Calculated properties

Compound  Space group  Theory  Remark  Bulk modulus [GPa]
ZrSc$_2$Ti$_3$Sn$_3$  Amm2  r2SCAN meta-GGA  -  98
HgCd2SnS4  Cmmm  PET-MAD-S 1.6 (machine-learned potential)  -  63
MgTiSn(PO4)3  R3c  r2SCAN+U  -  131
Ta$_6$VPt  Pm$\bar{3}$  r2SCAN meta-GGA  -  221
ZnCd3SSe2Te  P1  DFT (PBEsol)  -  54
Ca$_3$Mg$_3$Ga$_2$  P$\bar{6}$2m  PET-OMAD-S (machine-learned potential)  -  33
GeHf3C3Sn  Amm2  PET-OMat-S (machine-learned potential)  doubtful: the cell is unstable against strain in DFT  96
CaMg$_{14}$VO$_{16}$  P4/mmm  r2SCAN+U  -  162
Sr$_6$Nb$_7$O$_{21}$  R$\bar{3}$  r2SCAN meta-GGA  -  194
Nb2V3Pt  P63/mmc  r2SCAN meta-GGA  -  220
Ba$_2$AsF$_7$  C2/c  r2SCAN meta-GGA  -  19
TiIrPdGa  I$\bar{4}$m2  r2SCAN meta-GGA  -  214